First-principles data

formula  space group  case  functional  remark  result
monoclinic CaWBO₅  C2/c  -  r²SCAN+U  -  VB1–VB2 splitting in the spin channel of the VBM 0.00 eV
beta-CuI  P3̄m1  p-type transport  r²SCAN with spin–orbit coupling  -  max. power factor/τ (T = 300 K) 3.8 ×10¹⁰ W/(m K² s); max. power factor/τ (T = 600 K) 16 ×10¹⁰ W/(m K² s); max. power factor/τ (T = 900 K) 31 ×10¹⁰ W/(m K² s)
a-O₀.₆In₀.₄  -  substitutional B on the In site, site-to-site average  HSE06  this method missed its lab check; a learned potential made the glass; only 1 of 6 sites gave a value  E_vert(+1→0) referenced to the valence band maximum 2.62 eV; E_CBM − ε_vert(+1→0) -0.71 eV
orthorhombic CuPSe  Pnma  p-type transport  r²SCAN with spin–orbit coupling  The undoped crystal's own electrons and holes change the coefficient by 10 μV/K or more up to 10²¹ per cm³ at 300 K, up to 10²¹ at 600 K and up to 10²¹ at 900 K, and the second set's often at heavier doping and lower temperature too. Those values, of which some even have their sign reversed, hang on the overlap, and on giving electrons and holes the same relaxation time. r2SCAN can close a real gap  Seebeck coefficient α for a doping density of 1e+18/cm³ at 600 K -20 μV K⁻¹; Seebeck coefficient α for a doping density of 1e+19/cm³ at 600 K -20 μV K⁻¹; Seebeck coefficient α for a doping density of 1e+20/cm³ at 600 K -16 μV K⁻¹; Seebeck coefficient α for a doping density of 1e+21/cm³ at 600 K 28 μV K⁻¹
hexagonal Ba₃SbBO₃  P6₃/mmc  -  HSE06  -  formation energy from the elements -2.42 eV/atom
orthorhombic Fe₂Al  Immm  -  r2SCAN  -  dNN(Fe–Fe) 2.51 angstrom; dNN(Al–Al) 2.56 angstrom
Ca5Pd4In  P4/mmm  -  r2SCAN  -  bandwidth of hyperbolic dispersion 0.00 eV; average interband dielectric loss factor ε″ over the 800–2500 nm band 31
trigonal ZrVCl₆  P3̄1c  -  r²SCAN+U+rVV10  -  Curie-Weiss temperature θCW -1.6 K
cubic YPt₄Ag  F4̄3m  -  r2SCAN  -  interband ε2 at 3 eV 12; interband ε2 at 5 eV 7.8
Cu₃Se₂O₆Cl₂ bilayer  -  -  r²SCAN+rVV10  -  ideal work of separation 0.288 J m-2; shear-mode force constant per unit area 23.7 GPa/nm; van der Waals gap (nucleus to nucleus) 1.835 angstrom
rhombohedral RbSeF₆  R3̄m  -  r2SCAN  -  mean atoms-in-molecules (AIM) basin volume for Rb 25.4 Å³; mean atoms-in-molecules (AIM) basin volume for Se 7.4 Å³; mean atoms-in-molecules (AIM) basin volume for F 16.0 Å³
orthorhombic WP₂  -  p-type transport  r²SCAN with spin–orbit coupling  The undoped crystal's own electrons and holes change the coefficient by 10 μV/K or more up to 10²¹ per cm³ at 300 K, up to 10²¹ at 600 K and up to 10²¹ at 900 K, and the second set's often at heavier doping and lower temperature too. Those values hang on the overlap, and on giving electrons and holes the same relaxation time. r2SCAN can close a real gap. HSE06 gives these bands no gap  max. power factor/τ (T = 300 K) 0.031 ×10¹⁰ W/(m K² s); max. power factor/τ (T = 600 K) 0.054 ×10¹⁰ W/(m K² s); max. power factor/τ (T = 900 K) 0.15 ×10¹⁰ W/(m K² s)
tetragonal In₃AuSb₄  I4̄2m  -  WC  -  wavenumber of the lowest-lying optical phonon at the Brillouin zone centre (negative if imaginary) 31.54 1/cm
a-Al₀.₆La₀.₂₄Ca₀.₁₆O₁.₄₂  -  -  r²SCAN+rVV10  a learned potential made the glass  Cahill-Pohl minimum thermal conductivity at room temperature 0.97 W/(m K); high-temperature limit of the Cahill-Pohl minimum thermal conductivity 1.1 W/(m K); compressional wave velocity 5.55 km/s; transverse speed of sound 2.87 km/s
monoclinic CuSe₂Cl  P2₁/c  -  HSE06 with spin–orbit coupling  -  900 K intrinsic carrier concentration 3.3e+16 cm⁻³
monoclinic Y₆Rh₂Te₃S  C2/m  -  r²SCAN+rVV10  -  n(Y 4d) per atom summed over filled states 2.0; DOS-weighted average of E − EF over occupied Y 4d states -2.81 eV; n(Rh 4d) per atom summed over filled states 8.5; DOS-weighted average of E − EF over occupied Rh 4d states -2.56 eV; n(Te 5s) per atom summed over filled states 1.7; DOS-weighted average of E − EF over occupied Te 5s states -12.05 eV
rhombohedral Pd₄Zn₃  R3̄  -  r2SCAN  -  CIELAB lightness L* 80; a* 1; color parameter b* 4; chroma C* 4
monoclinic BaBiPS₄  C2/m  -  LDA  -  DOS within ~0.4 eV of EF 0.326 states/eV per atom
cubic RhSbS  P2₁3  negative charge carriers (e⁻)  r²SCAN with spin–orbit coupling  The undoped crystal's own electrons and holes change the coefficient by 10 μV/K or more up to 10¹⁹ per cm³ at 900 K, and the second set's often at heavier doping and lower temperature too. Those values hang on the gap, and on giving electrons and holes the same relaxation time. r2SCAN usually makes a gap too narrow. HSE06 gives these bands a gap of 1.43 eV  max. power factor/τ (T = 300 K) 23 ×10¹⁰ W/(m K² s); max. power factor/τ (T = 600 K) 59 ×10¹⁰ W/(m K² s); max. power factor/τ (T = 900 K) 82 ×10¹⁰ W/(m K² s)
orthorhombic HfTiZn₂In  Amm2  interstitial Zn (Znᵢ) diffusion, path: the easiest that leads in all three directions  r²SCAN on a learned potential's paths  -  Em (3D) 1.76 eV
LiBaB9O15  R-3c  -  r²SCANh  -  formation energy from the elements -2.73 eV/atom
tetragonal LaYPt₄Ge₄  P4mm  -  r2SCAN  -  minimum platinum–germanium bond distance d_min 2.42 angstrom; minimum yttrium–germanium bond distance d_min 3.26 angstrom; minimum lanthanum–germanium bond distance d_min 3.30 angstrom
Mg8Pt2Cu  Immm  -  r2SCAN  -  bandwidth of hyperbolic dispersion 0.00 eV; average interband dielectric loss factor ε″ over the 800–2500 nm band 48
Y3CBi  Pm-3m  -  r²SCAN, with independent particles  -  imaginary refractive index k of the film at 365 nm 1.61; index of refraction of the film at 365 nm 3.02